Simulation summary

| Formula | Space group | Method | Remark | Result |
|---|---|---|---|---|
| P-phase Cu₂MoS₄ | - | r2SCAN+rVV10 shifted to the HSE06 gap | - | theoretical absorption threshold measured from the band-gap energy 0.52 eV; lowest photon energy with direct absorption coefficient α_dir ≥ 10 μm⁻¹ 2.68 eV; absorption coefficient at 589 nm from direct transitions 0.00 per μm; ideal solar cell efficiency for a 0.5 μm thick absorber with direct absorption only 11.6 % |
| LaAuTeS | Pbcm | r2SCAN+rVV10 shifted to the HSE06 gap | - | theoretical absorption threshold measured from the band-gap energy 0.52 eV; lowest photon energy with direct absorption coefficient α_dir ≥ 10 μm⁻¹ 1.92 eV; absorption coefficient at 589 nm from direct transitions 13 per μm; ideal solar cell efficiency for a 0.5 μm thick absorber with direct absorption only 18.6 % |
| C14H14O6 | P-1 | r2SCAN+rVV10 shifted to the HSE06 gap | - | theoretical absorption threshold measured from the band-gap energy 0.15 eV; lowest photon energy with direct absorption coefficient α_dir ≥ 10 μm⁻¹ 2.79 eV; absorption coefficient at 589 nm from direct transitions 0.00 per μm; ideal solar cell efficiency for a 0.5 μm thick absorber with direct absorption only 10.0 % |
| AgCrF₇ | Pnma | r2SCAN shifted to the HSE06 gap | - | theoretical absorption threshold measured from the band-gap energy 0.03 eV; lowest photon energy with direct absorption coefficient α_dir ≥ 10 μm⁻¹ 2.42 eV; absorption coefficient at 589 nm from direct transitions 0.00 per μm; ideal solar cell efficiency for a 0.5 μm thick absorber with direct absorption only 14.4 % |
| BaS₃ | Aea2 | r2SCAN+rVV10 shifted to the HSE06 gap | - | theoretical absorption threshold measured from the band-gap energy 0.54 eV; lowest photon energy with direct absorption coefficient α_dir ≥ 10 μm⁻¹ 3.43 eV; absorption coefficient at 589 nm from direct transitions 0.00 per μm; ideal solar cell efficiency for a 0.5 μm thick absorber with direct absorption only 10.0 % |
| BaV₂TeO₈ | C2/m | r2SCAN shifted to the HSE06 gap | - | theoretical absorption threshold measured from the band-gap energy 0.38 eV; lowest photon energy with direct absorption coefficient α_dir ≥ 10 μm⁻¹ 2.94 eV; absorption coefficient at 589 nm from direct transitions 0.00 per μm; ideal solar cell efficiency for a 0.5 μm thick absorber with direct absorption only 4.7 % |
| TiNbO₄ | I4₁md | r2SCAN+U shifted to the HSE06 gap | - | theoretical absorption threshold measured from the band-gap energy 0.24 eV; lowest photon energy with direct absorption coefficient α_dir ≥ 10 μm⁻¹ 2.22 eV; absorption coefficient at 589 nm from direct transitions 1.6 per μm; ideal solar cell efficiency for a 0.5 μm thick absorber with direct absorption only 22.6 % |
| Na₂AgPaS₄ | P2/m | r2SCAN shifted to the HSE06 gap | - | theoretical absorption threshold measured from the band-gap energy 0.21 eV; lowest photon energy with direct absorption coefficient α_dir ≥ 10 μm⁻¹ 2.34 eV; absorption coefficient at 589 nm from direct transitions 6.4 per μm; ideal solar cell efficiency for a 0.5 μm thick absorber with direct absorption only 23.0 % |
| FrPu₂Cl₆ | C2/m | r2SCAN+rVV10 shifted to the HSE06 gap | - | theoretical absorption threshold measured from the band-gap energy 0.01 eV; lowest photon energy with direct absorption coefficient α_dir ≥ 10 μm⁻¹ 0.64 eV; absorption coefficient at 589 nm from direct transitions 0.76 per μm |
| KNbS₂ | P6₃/mmc | r2SCAN shifted to the HSE06 gap | - | theoretical absorption threshold measured from the band-gap energy 0.31 eV; lowest photon energy with direct absorption coefficient α_dir ≥ 10 μm⁻¹ 1.63 eV; absorption coefficient at 589 nm from direct transitions 39 per μm; ideal solar cell efficiency for a 0.5 μm thick absorber with direct absorption only 23.1 % |
| C16H15ClN2O | P-1 | r2SCAN+rVV10 shifted to the HSE06 gap | - | theoretical absorption threshold measured from the band-gap energy 0.06 eV; lowest photon energy with direct absorption coefficient α_dir ≥ 10 μm⁻¹ 2.82 eV; absorption coefficient at 589 nm from direct transitions 0.00 per μm; ideal solar cell efficiency for a 0.5 μm thick absorber with direct absorption only 11.6 % |
| CaEr2S4 | Pnma | r2SCAN shifted to the HSE06 gap | 4f levels left out | theoretical absorption threshold measured from the band-gap energy 0.82 eV; lowest photon energy with direct absorption coefficient α_dir ≥ 10 μm⁻¹ 3.92 eV; absorption coefficient at 589 nm from direct transitions 0.00 per μm; ideal solar cell efficiency for a 0.5 μm thick absorber with direct absorption only 3.0 % |
| Zn₃InGaO₆ | Cm | r2SCAN shifted to the HSE06 gap | - | theoretical absorption threshold measured from the band-gap energy 0.15 eV; lowest photon energy with direct absorption coefficient α_dir ≥ 10 μm⁻¹ 4.25 eV; absorption coefficient at 589 nm from direct transitions 0.00 per μm; ideal solar cell efficiency for a 0.5 μm thick absorber with direct absorption only 6.1 % |
| NaAmNb4O12 | I4/mmm | r2SCAN shifted to the HSE06 gap | - | theoretical absorption threshold measured from the band-gap energy 0.30 eV; lowest photon energy with direct absorption coefficient α_dir ≥ 10 μm⁻¹ 4.91 eV; absorption coefficient at 589 nm from direct transitions 0.00 per μm; ideal solar cell efficiency for a 0.5 μm thick absorber with direct absorption only 9.6 % |
| GeSe | I4/m | r2SCAN+rVV10 shifted to the HSE06 gap | - | theoretical absorption threshold measured from the band-gap energy 0.29 eV; lowest photon energy with direct absorption coefficient α_dir ≥ 10 μm⁻¹ 2.15 eV; absorption coefficient at 589 nm from direct transitions 7.7 per μm; ideal solar cell efficiency for a 0.5 μm thick absorber with direct absorption only 21.5 % |
| ordered Ge₀.₅Si₀.₅ | Pmma | r2SCAN shifted to the HSE06 gap | - | theoretical absorption threshold measured from the band-gap energy 1.16 eV; lowest photon energy with direct absorption coefficient α_dir ≥ 10 μm⁻¹ 2.71 eV; absorption coefficient at 589 nm from direct transitions 1.3 per μm; ideal solar cell efficiency for a 0.5 μm thick absorber with direct absorption only 13.1 % |
| NiFeTeO₆ | P4₂nm | r2SCAN+U shifted to the HSE06 gap | - | theoretical absorption threshold measured from the band-gap energy 0.05 eV; lowest photon energy with direct absorption coefficient α_dir ≥ 10 μm⁻¹ 1.60 eV; absorption coefficient at 589 nm from direct transitions 51 per μm; ideal solar cell efficiency for a 0.5 μm thick absorber with direct absorption only 30.6 % |
| Mg3Sb2 | P-3m1 | r2SCAN+rVV10 shifted to the HSE06 gap | - | theoretical absorption threshold measured from the band-gap energy 1.30 eV; lowest photon energy with direct absorption coefficient α_dir ≥ 10 μm⁻¹ 2.11 eV; absorption coefficient at 589 nm from direct transitions 9.9 per μm; ideal solar cell efficiency for a 0.5 μm thick absorber with direct absorption only 4.9 % |
| HfZrIr2As2 | Pm | r2SCAN shifted to the HSE06 gap | - | theoretical absorption threshold measured from the band-gap energy 0.04 eV; lowest photon energy with direct absorption coefficient α_dir ≥ 10 μm⁻¹ 2.11 eV; absorption coefficient at 589 nm from direct transitions 10 per μm; ideal solar cell efficiency for a 0.5 μm thick absorber with direct absorption only 18.4 % |
| Cs₅NpS₆ | C2/m | r2SCAN+rVV10 shifted to the HSE06 gap | - | theoretical absorption threshold measured from the band-gap energy 0.43 eV; lowest photon energy with direct absorption coefficient α_dir ≥ 10 μm⁻¹ 2.34 eV; absorption coefficient at 589 nm from direct transitions 0.13 per μm; ideal solar cell efficiency for a 0.5 μm thick absorber with direct absorption only 14.0 % |
| Sr4CoRe2O12 | R-3m | r2SCAN+U shifted to the HSE06 gap | - | theoretical absorption threshold measured from the band-gap energy 0.24 eV; lowest photon energy with direct absorption coefficient α_dir ≥ 10 μm⁻¹ 2.53 eV; absorption coefficient at 589 nm from direct transitions 0.00 per μm; ideal solar cell efficiency for a 0.5 μm thick absorber with direct absorption only 15.3 % |
| Ag₉AlS₆ | P1 | r2SCAN shifted to the HSE06 gap | - | theoretical absorption threshold measured from the band-gap energy 0.09 eV; lowest photon energy with direct absorption coefficient α_dir ≥ 10 μm⁻¹ 2.44 eV; absorption coefficient at 589 nm from direct transitions 7.4 per μm; ideal solar cell efficiency for a 0.5 μm thick absorber with direct absorption only 28.6 % |
| Tl3USn2S6 | C2/m | r2SCAN+rVV10 shifted to the HSE06 gap | - | theoretical absorption threshold measured from the band-gap energy 0.16 eV; lowest photon energy with direct absorption coefficient α_dir ≥ 10 μm⁻¹ 2.33 eV; absorption coefficient at 589 nm from direct transitions 8.0 per μm; ideal solar cell efficiency for a 0.5 μm thick absorber with direct absorption only 24.7 % |
| NaBr₇ | P1̄ | r2SCAN+rVV10 shifted to the HSE06 gap | - | theoretical absorption threshold measured from the band-gap energy 0.43 eV; lowest photon energy with direct absorption coefficient α_dir ≥ 10 μm⁻¹ 3.03 eV; absorption coefficient at 589 nm from direct transitions 0.00 per μm; ideal solar cell efficiency for a 0.5 μm thick absorber with direct absorption only 5.4 % |
| Ag₂As₂O₇ | C2/c | r2SCAN shifted to the HSE06 gap | - | theoretical absorption threshold measured from the band-gap energy 0.04 eV; lowest photon energy with direct absorption coefficient α_dir ≥ 10 μm⁻¹ 2.21 eV; absorption coefficient at 589 nm from direct transitions 0.00 per μm; ideal solar cell efficiency for a 0.5 μm thick absorber with direct absorption only 18.0 % |
| Li₃YBi₂S₆ | C2/m | r2SCAN shifted to the HSE06 gap with spin–orbit coupling | - | theoretical absorption threshold measured from the band-gap energy 0.32 eV; lowest photon energy with direct absorption coefficient α_dir ≥ 10 μm⁻¹ 2.43 eV; absorption coefficient at 589 nm from direct transitions 0.00 per μm; ideal solar cell efficiency for a 0.5 μm thick absorber with direct absorption only 13.7 % |
| Hg₂NiF₈ | C2/m | r2SCAN+U+rVV10 shifted to the HSE06 gap | - | theoretical absorption threshold measured from the band-gap energy 0.14 eV; lowest photon energy with direct absorption coefficient α_dir ≥ 10 μm⁻¹ 2.95 eV; absorption coefficient at 589 nm from direct transitions 0.00 per μm; ideal solar cell efficiency for a 0.5 μm thick absorber with direct absorption only 11.5 % |
| C₁₈H₁₀Cl₂O₂S₂ | P1̄ | r2SCAN+rVV10 shifted to the HSE06 gap | - | theoretical absorption threshold measured from the band-gap energy 0.01 eV; lowest photon energy with direct absorption coefficient α_dir ≥ 10 μm⁻¹ 2.01 eV; ideal solar cell efficiency for a 0.5 μm thick absorber with direct absorption only 19.4 % |
| Rb₂Pd₃S₄ | Fmmm | r2SCAN shifted to the HSE06 gap | - | theoretical absorption threshold measured from the band-gap energy 0.15 eV; lowest photon energy with direct absorption coefficient α_dir ≥ 10 μm⁻¹ 2.71 eV; absorption coefficient at 589 nm from direct transitions 0.00 per μm; ideal solar cell efficiency for a 0.5 μm thick absorber with direct absorption only 14.2 % |
| CaBiCuSe3 | P21/m | r2SCAN+rVV10 shifted to the HSE06 gap | - | theoretical absorption threshold measured from the band-gap energy 0.55 eV; lowest photon energy with direct absorption coefficient α_dir ≥ 10 μm⁻¹ 2.71 eV; absorption coefficient at 589 nm from direct transitions 0.30 per μm; ideal solar cell efficiency for a 0.5 μm thick absorber with direct absorption only 15.5 % |
| BaMn6O12 | C2/m | r2SCAN+U shifted to the HSE06 gap | - | theoretical absorption threshold measured from the band-gap energy 0.06 eV; lowest photon energy with direct absorption coefficient α_dir ≥ 10 μm⁻¹ 2.37 eV; absorption coefficient at 589 nm from direct transitions 2.9 per μm; ideal solar cell efficiency for a 0.5 μm thick absorber with direct absorption only 20.5 % |
| ordered K₂.₅Na₀.₅OCl | Amm2 | r2SCAN+rVV10 shifted to the HSE06 gap | - | theoretical absorption threshold measured from the band-gap energy 0.08 eV; lowest photon energy with direct absorption coefficient α_dir ≥ 10 μm⁻¹ 5.29 eV; absorption coefficient at 589 nm from direct transitions 0.00 per μm; ideal solar cell efficiency for a 0.5 μm thick absorber with direct absorption only 7.9 % |